DFT results

HSE06 gives Sr3CaSn4O12 (Pm, monoclinic) a net moment per formula unit of 0.00 μB.
r²SCAN predicts that NbMn4Si2 (P42/mnm) has a magnetic moment of 0.00 μB per formula unit.
r²SCAN gives Na6Pb3P4S16 (R3m) a total magnetic moment of 0.00 μB/formula unit.
HSEsol predicts that CaGa2As2 (R-3m) has a net magnetic moment of 0.00 μB per formula unit.
r²SCAN gives LiAlSi3O8 (P1, triclinic) a magnetic moment of 0.00 μB per formula unit.
OFR2 predicts that Co2Ir3NiAl6 (Pm, monoclinic) (remark: another spin order may be lower) has a total spin moment of 1.35 μB/formula unit.
r²SCAN predicts that Pt2Mo-type VNi2 has a magnetic moment of 0.00 μB per formula unit.
PBEsol gives Cr2GeC MAX phase (remark: in its own antiferromagnetic order) a net magnetic moment per f.u. of 0.00 Bohr magnetons.
r²SCAN gives Tl4Cr2F2I3Cl3 (C2, monoclinic) (remark: another spin order may be lower) a net magnetic moment of 8.00 μB/formula unit.
r²SCAN gives LuSc2Ni3Pb3 (Amm2, orthorhombic) a magnetic moment of 0.00 μB/formula unit.
PBEsol gives Mn4Co8Sn3Si (R-3m, rhombohedral) (remark: another spin order may be lower) a magnetic moment of 20.02 μB/formula unit.
PBEsol predicts that Bi2CuO4 (P4/ncc) has a magnetic moment per formula unit of 0.00 μB.
HSE03 predicts that Rh6NiPt (Cmmm, orthorhombic) (remark: another spin order may be lower) has a total spin moment per formula unit of 3.29 μB.
PBE predicts that BiAuI4 (P2/m, monoclinic) has a magnetic moment of 0.00 μB/formula unit.
r²SCAN predicts that Pr7Hg3 (P63mc) (remark: 4f moments left out) has a magnetic moment of 0.00 μB/formula unit.
r²SCAN gives Ti3NiAl2C (Fd-3m) a magnetic moment of 0.00 μB/formula unit.
r²SCAN gives LaIrGe2 (Cmcm, orthorhombic) a net moment of 0.00 μB/formula unit.
PBEsol predicts that Mn2Pt3Zn (P-3m1) (remark: not the ground state) has a magnetic moment of 8.6 μB/formula unit.
PBE gives K2OsCl4Br2 (Imm2, orthorhombic) (remark: another spin order may be lower) a magnetic moment per formula unit of 1.98 μB.
rev-vdW-DF2 predicts that BaLuAuSe3 (Cmcm, orthorhombic) has a total magnetic moment of 0.00 μB/formula unit.
r²SCAN predicts that Ba2YInSe5 (Cmc21) has a total spin moment per formula unit of 0.00 μB.
r2SCAN+U predicts that CaNi2PaO6 (P2_1, monoclinic) has a total magnetization of 1.0 μB per formula unit.
r2SCAN+rVV10 predicts that Zr3SeS5 (Cm, monoclinic) has a net moment per formula unit of 0.00 μB.
r²SCAN predicts that LaCu2As2O4Te2 (C2/m) has a total magnetic moment per formula unit of 0.00 μB.
r2SCAN+U predicts that Ni2V2O7 (P21/c) (remark: the magnetic order is undecided) has a magnetic moment of 0.00 μB per formula unit.
r2SCAN+rVV10 predicts that KMoO3 (Pm-3m, cubic) (remark: the magnetic order is undecided) has a magnetic moment of 0.13 μB per formula unit.
PBEsol gives TbCoAgB2 (I-4m2, tetragonal) (remark: another spin order may be lower) a net moment of 6.15 μB/formula unit.
r²SCAN gives CaFeF4 (I4/mcm) (remark: other calculations of this phase find no net moment) a net magnetic moment of 4.00 μB/formula unit.
r2SCAN+rVV10 gives Rb3H2(OH) (Cmc21) a total magnetic moment of 0.00 μB per formula unit.
r²SCAN gives cubic perovskite KUO3 (remark: the magnetic order is undecided) a net moment of 0.00 μB/formula unit.
r2SCAN+U gives Lu2NiO4 (P2_1/c, monoclinic) a net magnetic moment of 0.00 μB per formula unit.
LAK predicts that NbVTi2O8 (C222) (remark: another spin order may be lower) has a magnetic moment per formula unit of 2.00 μB.